DFT results

Formula; Space group; expt.; Functional; Result
BF₃OSr; P2₁/c, No. 14; -; r²SCAN; "elastic shear modulus 35.7 GPa; Young's modulus 88.5 GPa; Poisson's ratio (μ) 0.24; mass per unit volume 4.10 g/cc; bulk modulus B 48.9 GPa; universal anisotropic index 1.1"
Sc6Ir7Ga16; Fm-3m; -; r²SCAN; "elastic shear modulus 47.2 GPa; Young's modulus 128 GPa; Poisson's ratio (μ) 0.35; mass per unit volume 9.63 g/cc; bulk modulus B 145 GPa; universal anisotropic index 1.7"
C₂HfTa₂; Immm, No. 71; -; r²SCAN; "elastic shear modulus 145 GPa; Young's modulus 359 GPa; Poisson's ratio (μ) 0.24; mass per unit volume 13.7 g/cc; bulk modulus B 225 GPa; universal anisotropic index 0.60"
silver; R3̄m, No. 166; "Ag (Fm-3m): shear modulus = 29 GPa (polycrystal, cast block, average over directions, torsion), Poisson's ratio = 0.367 (293 K, isotropic aggregate), density = 10.492 g/cm³ (polycrystal, 293 K, vacuum-distilled); Ag (fcc, Fm-3m): Young's modulus = 75.8 GPa (average), bulk modulus = 103 GPa (polycrystal)"; r²SCAN; "elastic shear modulus 29.8 GPa; Young's modulus 81.6 GPa; Poisson's ratio (μ) 0.37; mass per unit volume 10.4 g/cc; bulk modulus B 104 GPa; universal anisotropic index 0.37"
SeTe₂Y₃; C2/m, No. 12; -; r2SCAN+rVV10; "elastic shear modulus 31.3 GPa; Young's modulus 81.9 GPa; Poisson's ratio (μ) 0.31; mass per unit volume 6.12 g/cc; bulk modulus B 71.1 GPa; universal anisotropic index 3.6"
As₂CaGa₂; R3̄m, No. 166; -; r2SCAN+rVV10; "elastic shear modulus 45 GPa; Young's modulus 109 GPa"
C₂Nb₂Sc; C2/c, No. 15; -; r²SCAN; "elastic shear modulus 104 GPa; Young's modulus 263 GPa; Poisson's ratio (μ) 0.27; mass per unit volume 6.13 g/cc; bulk modulus B 187 GPa; universal anisotropic index 0.67"
Nd₄O₄Se₃; Amm2, No. 38; -; r2SCAN+rVV10; "elastic shear modulus 33 GPa; Young's modulus 89 GPa"